Compound & Symmetry & Functional & Unit cell volume (Z = 4) [Å³] & Volume per atom [Å³] \\
\hline
rubidium hexafluoroplumbate(IV) (Rb₂PbF₆) & No. 225 & r2SCAN+rVV10 & 652.3 & 18.12 \\